Computed values

[r2SCAN meta-GGA] Nb₄C₃S in No. 194: E above hull = 36 meV atom⁻¹, cohesion energy = 7.22 eV atom⁻¹, total density of states (TDOS) at EF = 0.34 per eV per atom, Sommerfeld constant without mass enhancement = 6.40 mJ/(mol K²), crystal density = 7.35 g cm⁻³
[r2SCAN meta-GGA] PdMgSr₃O₆ in No. 167: phonon entropy at 50 K = 12 J/(mol K), phonon entropy at 100 K = 56 J/(mol K), phonon entropy at 200 K = 155 J/(mol K), phonon entropy at 298 K = 236 J/(mol K), phonon entropy at 600 K = 408 J/(mol K), phonon entropy at 1000 K = 543 J/(mol K)
[r2SCAN meta-GGA] Sr2ScIr4Ge3 in P-4m2: E above hull = 43 meV atom⁻¹, cohesion energy = 5.53 eV atom⁻¹, total density of states (TDOS) at EF = 0.42 per eV per atom, Sommerfeld constant without mass enhancement = 10.0 mJ/(mol K²), crystal density = 10.37 g cm⁻³, heat of formation with spin-orbit effects included = -0.727 eV atom⁻¹
[r2SCAN meta-GGA] HfSc₂P in No. 63: E above hull = 57 meV atom⁻¹, cohesion energy = 5.29 eV atom⁻¹, total density of states (TDOS) at EF = 0.66 per eV per atom, Sommerfeld constant without mass enhancement = 6.24 mJ/(mol K²), crystal density = 6.31 g cm⁻³, heat of formation with spin-orbit effects included = -0.835 eV atom⁻¹
[r²SCAN+rVV10] LaMg2Sb2 in I4/mmm: E above hull = 105 meV atom⁻¹, cohesion energy = 3.44 eV atom⁻¹, total density of states (TDOS) at EF = 0.33 per eV per atom, Sommerfeld constant without mass enhancement = 3.85 mJ/(mol K²), crystal density = 5.35 g cm⁻³, heat of formation with spin-orbit effects included = -0.749 eV atom⁻¹
[r2SCAN meta-GGA] Ba5In2Sn5 in C2/m: E above hull = 114 meV atom⁻¹, cohesion energy = 3.27 eV atom⁻¹, total density of states (TDOS) at EF = 0.19 per eV per atom, Sommerfeld constant without mass enhancement = 5.3 mJ/(mol K²), crystal density = 5.71 g cm⁻³, heat of formation with spin-orbit effects included = -0.664 eV atom⁻¹
[PBEsol+DMFT] RhIr₃ in No. 221: Sommerfeld coefficient γ = 9.620 mJ/(mol K²)
[r2SCAN meta-GGA] CuZr₂N in No. 63: E above hull = 36 meV atom⁻¹, cohesion energy = 6.08 eV atom⁻¹, total density of states (TDOS) at EF = 0.34 per eV per atom, Sommerfeld constant without mass enhancement = 3.20 mJ/(mol K²), crystal density = 7.22 g cm⁻³
[r²SCAN+rVV10] Cu2CdGeTe2Se2 in C2: heat capacity at constant volume (50 K) = 81.6 J/(mol K), heat capacity at constant volume (100 K) = 144.8 J/(mol K), heat capacity at constant volume (200 K) = 182.4 J/(mol K), heat capacity at constant volume (298 K) = 191.2 J/(mol K), heat capacity at constant volume (600 K) = 197.6 J/(mol K), heat capacity at constant volume (1000 K) = 198.4 J/(mol K)
[r2SCAN meta-GGA] SnMnSb in No. 70: E above hull = 180 meV atom⁻¹, cohesion energy = 2.99 eV atom⁻¹, total density of states (TDOS) at EF = 0.57 per eV per atom, Sommerfeld constant without mass enhancement = 4.02 mJ/(mol K²), crystal density = 7.66 g cm⁻³, heat of formation with spin-orbit effects included = 0.028 eV atom⁻¹
[r2SCAN meta-GGA] Pd₄MgSb in No. 65: E above hull = 56 meV atom⁻¹, cohesion energy = 3.96 eV atom⁻¹, total density of states (TDOS) at EF = 0.31 per eV per atom, Sommerfeld constant without mass enhancement = 4.38 mJ/(mol K²), crystal density = 9.84 g cm⁻³, heat of formation with spin-orbit effects included = -0.506 eV atom⁻¹
[r2SCAN meta-GGA] Cd₃YCs₂F₁₂ in No. 166: E above hull = 76 meV atom⁻¹, cohesion energy = 3.93 eV atom⁻¹, total density of states (TDOS) at EF = 0.26 per eV per atom, Sommerfeld constant without mass enhancement = 11.0 mJ/(mol K²), crystal density = 4.21 g cm⁻³
[PBEsol+DMFT] NiPt₂ in No. 12: Sommerfeld coefficient γ = 16.938 mJ/(mol K²)
[r²SCAN, harmonic] CaAl2O4 in P21/m: r2SCAN first phonon gap ω_top/ω_bottom (no gap = 1) = 1, zero-point energy (r2SCAN) = 82.7 meV atom⁻¹, vib. entropy (298 K, r2SCAN) = 89.6 J/(mol K); vs lab value: CaAl2O4 (orthorhombic): standard entropy = 114 J/(mol K)
[PBEsol+DMFT] TiAl3-type InPd₃, +2.4% shear strain between [100] and [001]: Sommerfeld coefficient γ = 2.912 mJ/(mol K²)
[r²SCAN+rVV10, harmonic] Te2SeO7 in Pmn21: r2SCAN first phonon gap ω_top/ω_bottom (no gap = 1) = 1.06, zero-point energy (r2SCAN) = 68.6 meV atom⁻¹, vib. entropy (298 K, r2SCAN) = 219 J/(mol K)